We ran PBEsol+DMFT on 2H-VSe2 [P63/mmc] and found that its largest screened d-shell local moment in the paramagnetic phase is 0.605 μB, its maximum instantaneous local moment of a d shell is 1.874 μB and its quasi-particle mass in units of the bare band mass is 1.642.

We ran PBEsol+DMFT on manganese aluminium boride MAB phase (under biaxial strain of +2.4% in the (100) plane, other dimensions fixed) and found that its largest screened d-shell local moment in the paramagnetic phase is 0.609 μB, its maximum instantaneous local moment of a d shell is 1.931 μB and its quasi-particle mass in units of the bare band mass is 1.765.

When orthorhombic Mn2IrCo2NiAl2 [Imma, no. 74] is calculated with PBEsol+DMFT, the largest screened d-shell local moment in the paramagnetic phase is 3.421 μB and the maximum instantaneous local moment of a d shell is 3.606 μB.

When monoclinic Ag3CrH6 [C2/m, no. 12] is calculated with PBEsol+DMFT, the largest screened d-shell local moment in the paramagnetic phase is 3.229 μB and the maximum instantaneous local moment of a d shell is 3.435 μB.

We ran PBEsol+DMFT on trigonal TiMoSSe3 [P3m1, no. 156] (-0.8% isotropic strain within the (0001) plane) and found that its largest screened d-shell local moment in the paramagnetic phase is 0.074 μB.

We ran PBEsol+DMFT on PtPdSe3S [Cm] and found that its largest screened d-shell local moment in the paramagnetic phase is 0.022 μB and its maximum instantaneous local moment of a d shell is 0.982 μB.

When cubic VFeSb (pressurized to 2.5 GPa) is calculated with PBEsol+DMFT, the largest screened d-shell local moment in the paramagnetic phase is 0.000 μB and the maximum instantaneous local moment of a d shell is 1.862 μB.

We ran PBEsol+DMFT on Mn2SeTe [Pmmn] (on the lattice of Cd2SeTe) and found that its largest screened d-shell local moment in the paramagnetic phase is 4.537 μB and its maximum instantaneous local moment of a d shell is 4.574 μB.

When NiRuF6 [P312] is calculated with PBEsol+DMFT, the largest screened d-shell local moment in the paramagnetic phase is 1.910 μB and the maximum instantaneous local moment of a d shell is 2.091 μB.

When tetragonal CrRh4NiAl2 [P4/mmm, no. 123] is calculated with PBEsol+DMFT, the largest screened d-shell local moment in the paramagnetic phase is 2.870 μB and the maximum instantaneous local moment of a d shell is 3.227 μB.

When tetragonal Hf2CoIr2NiAl2 [P-4m2, no. 115] is calculated with PBEsol+DMFT, the largest screened d-shell local moment in the paramagnetic phase is 0.728 μB, the maximum instantaneous local moment of a d shell is 1.528 μB and the quasi-particle mass in units of the bare band mass is 1.837.

We ran PBEsol+DMFT on Cd2InVAs4 [I-4] (+0.75% biaxial strain in the (001) plane) and found that its largest screened d-shell local moment in the paramagnetic phase is 0.108 μB, its maximum instantaneous local moment of a d shell is 1.818 μB and its quasi-particle mass in units of the bare band mass is 1.118.

We ran PBEsol+DMFT on monoclinic Mn6ZnSn [Pm, no. 6] (pressurized to 8 GPa) and found that its largest screened d-shell local moment in the paramagnetic phase is 1.782 μB and its maximum instantaneous local moment of a d shell is 2.567 μB.

When orthorhombic Ba2CoCuN2 [Pmmm, no. 47] is calculated with PBEsol+DMFT, the largest screened d-shell local moment in the paramagnetic phase is 1.763 μB and the maximum instantaneous local moment of a d shell is 2.007 μB.